[r2SCAN] scandium zirconium oxide (Sc4Zr3O12) (P-1, triclinic), T/K = 600: 50% quantile of the κ_L-weighted phonon frequency distribution = 59 cm-1, 90% quantile of the κ_L-weighted phonon frequency distribution = 247 cm-1
[r2SCAN] barium strontium tin sulfide (BaSrSn2S4) (P2/m, monoclinic), with the lattice vectors of BaSrSn2Se4: calculated band-gap energy = 1.58 eV
[r2SCAN] niobium tin boride (Nb5SnB2) (I4/mcm, tetragonal): NN B–B separation = 2.16 Å, shortest Nb–B bond length = 2.41 Å, shortest Nb–Sn bond length = 2.80 Å
[r2SCAN] palladium tin arsenide (Pd4SnAs) (Pnma, orthorhombic): per-atom electron population of the occupied Pd(4d) states = 9.3, occupied Pd 4d band center relative to the Fermi level = -3.37 eV, per-atom electron population of the occupied Sn(5s) states = 1.3, occupied Sn 5s band center relative to the Fermi level = -8.44 eV, per-atom electron population of the occupied Sn(5p) states = 2.6, occupied Sn 5p band center relative to the Fermi level = -4.13 eV
[r2SCAN + spin-orbit coupling] KLaFe(CN)6 (P-31c, trigonal), hole carriers (remark: The holes are so heavy that they may hop rather than move in bands, which the calculation assumes): 300 K Seebeck coefficient when doped to 1e+18 carriers per cubic centimeter = 704 uV/K, 300 K Seebeck coefficient when doped to 1e+19 carriers per cubic centimeter = 506 uV/K, 300 K Seebeck coefficient when doped to 1e+20 carriers per cubic centimeter = 307 uV/K
[r2SCAN] Sc-Co-Rh-Cu compound Sc4CoRhCu2 (R-3m, rhombohedral): net magnetic moment μ = 0.05 μ_B/atom
[r2SCAN] KAg3GaTa3O12 (P21/m, monoclinic): shear modulus G = 92 GPa, tensile modulus = 239 GPa
[r2SCAN+rVV10] barium lanthanum silver telluride (BaLaAgTe3) (Cmcm, orthorhombic), (010) face, Ba-terminated, with 2 Te beneath: Δz of surface Ba (positive away from the slab center) = -0.67 Å